Calculated properties

r²SCAN predicts that S diffusing interstitially in θ-aluminium oxide (space group C2/m) (2- charge state) has a ΔEm ([0 1 0] direction) of 1.80 eV, an upper-bound migration energy Em parallel to the (2 0 1) plane of 4.41 eV and an upper bound to the energy barrier for migration in three dimensions of 4.47 eV.
RPA+ on HSE06's orbitals predicts that vacancy-assisted diffusion of substitutional Mg on Al sites in AlN (aluminium nitride) (4- charge state) (remark: The guest and the vacancy have formal charges of one sign, so they may repel, and be kept together only by the definition; this method missed its lab check) has a hopping barrier within the (0 0 1) plane of 2.35 eV.